Simulation summary

r²SCAN gives the (112) surface of Rb2VO3 [Cmcm] a surface energy of 0.38 J/m².
r²SCAN gives BaMg3Ir [Pm-3m] a shear modulus of 20.0 GPa, an elastic modulus (E) of 52.8 GPa, a Poisson ratio of 0.32, a volumetric mass density of 4.95 g cm⁻³, a bulk modulus of 49.0 GPa and a universal anisotropy index A^U of 2.6.
r²SCAN predicts that La2YAg2 [P2_1/m, #11] has an electronic density of states at the Fermi level N(EF) of 0.91 per eV per atom.
r²SCAN+rVV10 gives Ge0.59Ta0.31Zr0.05Te0.05Ox glass (remark: a learned potential made the glass) an optical dielectric constant of 3.44 and a static dielectric constant ε0 of 11.6.
r²SCAN gives rhombohedral BiAlO3 [R3c] a second-order elastic constant C11 of 312 GPa, a second-order elastic constant C12 of 111 GPa, a second-order elastic constant C13 of 35.7 GPa, a second-order elastic constant C33 of 240 GPa, a second-order elastic constant C44 of 54.8 GPa and a second-order elastic constant C14 of 40.4 GPa.
r²SCAN+rVV10 gives CaLaAgTe3 [P2_1/m, #11] an effective mass of electrons of 0.43 m_e.
r²SCAN with HSE06 band edges predicts that B on Ge's site in Ca3Ge4 [P63/m] (site 2d at 2/3 1/3 0.25) has a transition level ε(0/-) measured from the VBM of 0.02 eV and a transition level ε(0/-) measured down from the CBM of 0.68 eV.
r²SCAN with HSE06 band edges gives a Zr_Y center in BaY2O4 (barium yttrium oxide) [Pnma, #62] (Wyckoff site 4c, atomic coordinates 0.08, 0.25, 0.89) (remark: further charges may be stable) a number of unpaired spins in charge state +1 of 0.00 and a number of unpaired spins in charge state 0 of 1.